Compound, Space group, System, Functional, Remark, Result, experimental value
Ce3ZnAlS7, "P6_3, no. 173", -, r2SCAN, -, electric field gradient (EFG) Vzz at zinc nuclei 16.1 ×10²¹ V/m²; asymmetry parameter η of the Zn EFG tensor 0.00; absolute value of eQV_zz/h at the zinc nucleus 47.6 MHz; maximum zinc nuclear quadrupole resonance (NQR) frequency 14.3 MHz; electric field gradient (EFG) Vzz at aluminum nuclei -0.37 ×10²¹ V/m²; asymmetry parameter η of the Al EFG tensor 0.00, -
C5H5NO3, "P-1, no. 2", -, HSE06+D3(BJ), doubtful, direction-averaged hole mass mh (harmonic mean) 4.716 m₀, -
La3ZnAlS7, P63, -, HSE06, -, calculated minimum direct energy gap 3.53 eV; calculated band gap including spin-orbit coupling 3.27 eV, -
Nb5Ga13, "Cmmm, no. 65", -, r2SCAN, "metallic, and in good metals electrons carry most of the heat", "B/G 1.41; vl 5.80 km s⁻¹; sound velocity vT (shear mode) 3.50 km s⁻¹; average sound speed v_avg 3.87 km s⁻¹; characteristic Debye temperature Θ 459 K; κL,min 1.1 W/(m·K)", -
Fe2Pd3Pt, Cmcm, -, r2SCAN, -, Bader volume averaged over Fe sites 10.4 Å³; Bader volume averaged over Pd sites 15.6 Å³; Bader volume averaged over Pt sites 18.1 Å³, -
Ba2IrSi3, "P6/mmm, no. 191", -, r2SCAN, -, cell volume per atom 25.5 A^3/atom, -
Ag8Te3Se, "P1, no. 1", -, r2SCAN, -, me* 0.23 m₀, -
K2Pt2Te, "Fmmm, no. 69", -, HSE06, -, calculated band gap Eg 0.00 eV, -
delafossite PtCoO2(01-12)/orthorhombic PbZrO3(001), -, -, r2SCAN+rVV10, -, closest atomic contact across the interface 1.98 Å; interfacial dipole energy 1.26 eV, -
Rb4FeTeCl12, "P4/mmm, no. 123", -, HSE06, -, calculated band gap Eg 0.00 eV, -
(NH3OH)2SiF6·2H2O, "C2/c, no. 15", -, r2SCAN+rVV10, -, hull distance 135 meV per atom; cohesive energy 3.82 eV/atom; density 2.14 g/cm^3, -
SrTiO3, "R-3, no. 148", -, HSE06, -, calculated band gap Eg 5.40 eV, SrTiO3 (Pm-3m): band gap 3.22 eV
CsNaSeF6, "P312, no. 149", -, PBEsol, -, static dielectric constant 8.1, -
MgIn2VF6, Fm-3m, -, r2SCAN+U, without LO-TO splitting, ω_max(Γ) 475 cm^-1, -
Sr2ScPd7P3, "I-4m2, no. 119", -, r2SCAN, -, first-neighbor distance r(Pd–P) 2.36 Å; closest Pd–Pd contact distance 2.81 Å; first-neighbor distance r(Sc–Pd) 2.81 Å; first-neighbor distance r(Sr–P) 3.09 Å, -
C32H28F6N8O4Zn, "P-1, no. 2", "hydrogen monovacancy, 2i site, fractional coordinates 0.15, 0.69, 0.35, in equilibrium with the competing phases the host would decompose into", r2SCAN+rVV10 with HSE06 band edges, further charges may be stable, ΔHf (EF = E_VBM + Eg/2) 2.05 eV, -
KInH, "R-3m, no. 166", -, r2SCAN+rVV10, -, absolute value of eQV_zz/h at the indium nucleus 175 MHz; maximum indium nuclear quadrupole resonance (NQR) frequency 29.1 MHz; electric field gradient (EFG) Vzz at hydrogen nuclei 0.52 ×10²¹ V/m²; asymmetry parameter η of the H EFG tensor 0.00; absolute value of eQV_zz/h at the hydrogen nucleus 0.036 MHz; maximum hydrogen nuclear quadrupole resonance (NQR) frequency 0.027 MHz, -
xenotime YPO4, "I4_1/amd, no. 141", chlorine replacing oxygen, r2SCAN with HSE06 band edges, -, "zero-phonon transition energy for hole capture by the q = -1 defect 4.11 eV; Franck-Condon shift dFC for capture of a hole by a center of charge -1 1.84 eV; average phonon energy for hole capture in charge state -1 73 meV; Huang–Rhys factor S (lower bound, hole capture, q = -1) 25.2; classical barrier ΔEb for non-radiative hole capture in the -1 charge state 0.70 eV; PL peak position for radiative hole capture by the -1 charge state 2.27 eV", -
CdHgS2, "R3m, no. 160", external pressure of 3 GPa, HSE06, -, lowest optical phonon frequency at Γ (imaginary shown as negative) 21.81 cm^-1, -
AgGa2AsSe2, I-4m2, holes, r2SCAN + spin-orbit coupling, "The undoped crystal's own electrons and holes change the coefficient by 10 μV/K or more up to 10¹⁹ per cm³ at 600 K and up to 10¹⁹ at 900 K, and the second set's often at heavier doping and lower temperature too. Those values, of which some even have their sign reversed, hang on the gap, and on giving electrons and holes the same relaxation time. r2SCAN usually makes a gap too narrow. HSE06 gives these bands a gap of 0.84 eV", peak relaxation-time-normalized power factor at 300 K 9.8 ×10¹⁰ W/(m K² s); peak relaxation-time-normalized power factor at 600 K 33 ×10¹⁰ W/(m K² s); peak relaxation-time-normalized power factor at 900 K 53 ×10¹⁰ W/(m K² s), -
GaAl7N4P4, "Cm, no. 8", "neutral phosphorus monovacancy (site 4 of 4), supercell size: 48 atoms", vdW-DF-cx, -, net magnetic moment of the simulation cell (spin only) 1.078 Bohr magnetons; largest local magnetic moment (spin contribution) 0.394 Bohr magnetons, -
NiPt3B2, "Pm, no. 6", -, r2SCAN, -, electric field gradient (EFG) Vzz at nickel nuclei -4.97 ×10²¹ V/m²; asymmetry parameter η of the Ni EFG tensor 0.32; absolute value of eQV_zz/h at the nickel nucleus 19.5 MHz; maximum nickel nuclear quadrupole resonance (NQR) frequency 9.91 MHz, -
Sc8Co2Ru, "C2/m, no. 12", -, r2SCAN, -, partial DOS of Sc 3d states at EF per eV and Sc atom 0.83; partial DOS of Co 3d states at EF per eV and Co atom 0.50; partial DOS of Ru 4d states at EF per eV and Ru atom 0.17, -
C12H14N10O, "P-1, no. 2", -, r2SCAN+rVV10 shifted to the HSE06 gap, -, refractive index at 589 nm in a direction 34° from the a axis 1.61; refractive index at 589 nm for light polarized at 29° to b 1.94; index of refraction at 589 nm for light polarized 16° from the c-axis 1.99, -